According to r²SCAN+D4, N2SeS2O2 (space group C2/c) has a volumetric mass density of 2.71 g cm⁻³ and an energy relative to competing phases of 361 meV per atom.